First-principles data

Calculations on Sm2BiSbO7 (space group C222_1, No. 20) with r²SCAN (remark: 4f moments left out) yield a total spin moment of 0.00 μB per formula unit. With r²SCAN, we obtain for Cu2CoGaSe4 (space group I-42m) (remark: another spin order may be lower) a total spin moment of 2.33 μB per formula unit. Calculations on URh2Si2 (space group I4/mmm, No. 139) with rVV10 yield a total spin moment of 0.00 μB per formula unit. Calculations on AgCrZrSe4 (space group Imma, No. 74) with r²SCAN yield a total spin moment of 0.00 μB per formula unit. Calculations on La2RhGe2 (space group C2/m, No. 12) with GGA-PBE yield a total spin moment of 0.00 μB per formula unit. Calculations on Co2GeTe5 (space group Pnnm) with r2SCAN+rVV10 yield a total spin moment of 2.05 μB per formula unit. Calculations on MnFeAl2 (space group Fm-3m) with optPBE-vdW yield a total spin moment of 2.62 μB per formula unit. Calculations on Co2Ag2AlAs (space group P3m1, No. 156) with GGA-PBE (remark: doubtful) yield a total spin moment of 0.36 μB per formula unit.